Ba3PrRhO6 [R-3c] by r²SCAN -> unit cell volume (hexagonal axes) 1102 Å³, number of formula units Z 6
C6Br4O6Ru2 [C2/m] by r2SCAN+D3(BJ) -> unit cell volume (Z = 2) 694.4 Å³
spinel CdAl2O4 [Fd-3m] by r²SCAN -> cell volume V (56 atoms) 587.4 Å³, volume per atom 10.49 Å³
rhombohedral BeHg$_4$S$_3$Te$_2$ [R3m] by PET-MAD-S 1.6 (machine-learned potential) -> cell volume V (hexagonal axes, 30 atoms) 814.5 Å³
NbPtSe2Te2 [P2/m] by rev-vdW-DF2 -> volume of the unit cell (Z = 1) 151.4 Å³, volume per atom 25.23 Å³
tetragonal SmCr$_4$Al$_8$ [I4/mmm] by r2SCAN+rVV10 -> volume of the unit cell 423.5 Å³, number of atoms in the cell 26
cubic Mg$_3$Sr [Fm$\bar{3}$m] by rSCAN -> unit cell volume 455.7 Å³, number of formula units Z 4
monoclinic Zr$_2$TiNi$_2$Pd$_2$As$_4$ [Pm] by r²SCAN -> unit-cell volume 182.6 Å³, number of atoms in the cell 11, volume per atom 16.60 Å³
rhombohedral Sb$_8$Te$_3$ [R$\bar{3}$m] by vdW-DF3-opt2 -> unit cell volume (hexagonal axes, 33 atoms) 1048 Å³, volume per atom 31.76 Å³
Rb2NaIrH6 [Fm-3m] by r²SCAN -> volume of the unit cell (40 atoms) 572.0 Å³
NbW3 [Immm] by PET-OMat-S (machine-learned potential) -> unit cell volume 133.0 Å³, number of formula units Z 2
Ba2CuTe3 [P-6] by PET-OMAD-S (machine-learned potential) -> unit cell volume (Z = 1) 285.3 Å³
rhombohedral MgZn$_4$InAlO$_8$ [R3m] by r²SCAN -> volume of the unit cell (hexagonal axes) 518.9 Å³, number of formula units Z 3
Tl4PbTe3 [I4/mcm] by BEEF-vdW -> volume of the unit cell 1141 Å³, number of atoms in the cell 32
monoclinic Cd$_3$Mg$_2$STe$_4$ [Cm] by r²SCAN -> conventional cell volume (20 atoms) 646.6 Å³
rhombohedral HgS [R3m] by BEEF-vdW -> volume of the conventional unit cell (hexagonal axes) 836.9 Å³, number of formula units Z 15, volume per atom 27.90 Å³
cubic TaVMoRu [F$\bar{4}$3m] by r²SCAN -> conventional cell volume 239.9 Å³, number of atoms in the cell 16
trigonal Zr$_3$STe$_5$ [P3m1] by vdW-DF3-opt2 -> unit-cell volume 258.0 Å³, number of atoms in the cell 9
Ca2SiF8 [C2/m] by PBEsol -> unit cell volume (22 atoms) 269.9 Å³
wurtzite ZnS [P6$_3$mc] by PBE+D3(BJ) -> unit-cell volume (4 atoms) 78.34 Å³
tetragonal Mg$_3$Y$_4$Ag [P4/mmm] by r²SCAN -> unit cell volume 212.8 Å³, number of atoms in the cell 8, volume per atom 26.60 Å³
monoclinic La$_6$GeTe$_3$S$_2$ [C2/m] by HSE06 -> cell volume 727.9 Å³, number of formula units Z 2
tetragonal RuSi$_2$ [P4/mmm] by PBEsol -> volume of the unit cell (3 atoms) 42.49 Å³
trigonal Co$_7$Ir$_3$ [P3m1] by PBE -> unit cell volume (Z = 1) 123.2 Å³